Calculated properties

## Ge3MoF9 (space group Cc)
r2SCAN+U results
field gradient Vzz (Mo): 2.33 ×10²¹ V/m²
field gradient's asymmetry (Mo): 0.78
quadrupole coupling size (Mo): 1.24 MHz
highest NQR line (Mo): 0.341 MHz

## MgGaAl (space group P-6m2)
r2SCAN results
field gradient Vzz (Mg): -0.33 ×10²¹ V/m²
field gradient's asymmetry (Mg): 0.00
quadrupole coupling size (Mg): 1.61 MHz
highest NQR line (Mg): 0.483 MHz
field gradient Vzz (Ga): 7.32 ×10²¹ V/m²
field gradient's asymmetry (Ga): 0.00

## ilmenite-type KSbO3
r2SCAN results
field gradient Vzz (K): -2.22 ×10²¹ V/m²
field gradient's asymmetry (K): 0.00
quadrupole coupling size (K): 3.24 MHz
highest NQR line (K): 1.62 MHz
field gradient Vzz (Sb): 2.07 ×10²¹ V/m²
field gradient's asymmetry (Sb): 0.00

## LaPd2In (space group Pmma)
r2SCAN results
field gradient Vzz (La): 3.32 ×10²¹ V/m²
field gradient's asymmetry (La): 0.03
quadrupole coupling size (La): 16.5 MHz
highest NQR line (La): 3.54 MHz
field gradient Vzz (In): 10.4 ×10²¹ V/m²
field gradient's asymmetry (In): 0.57

## ScPd2Ge3 (space group I4/mmm)
r2SCAN results
field gradient Vzz (Sc): 0.96 ×10²¹ V/m²
field gradient's asymmetry (Sc): 0.00
quadrupole coupling size (Sc): 5.11 MHz
highest NQR line (Sc): 1.10 MHz

## SrFeTi(PO4)3 (space group R3c)
r2SCAN+U results
field gradient Vzz (Ti): -0.53 ×10²¹ V/m²
field gradient's asymmetry (Ti): 0.00
quadrupole coupling size (Ti): 3.14 MHz
highest NQR line (Ti): 0.673 MHz
field gradient Vzz (P): -1.61 ×10²¹ V/m²
field gradient's asymmetry (P): 0.95

## AgAuSb4 (space group P21/c)
r2SCAN+rVV10 results
field gradient Vzz (Ag): 0.55 ×10²¹ V/m²

## CaAcAsH2 (space group Cmcm)
r2SCAN results
field gradient Vzz (Ca): 1.97 ×10²¹ V/m²
field gradient's asymmetry (Ca): 0.15
quadrupole coupling size (Ca): 1.95 MHz
highest NQR line (Ca): 0.416 MHz
field gradient Vzz (Ac): -15.3 ×10²¹ V/m²
field gradient's asymmetry (Ac): 0.08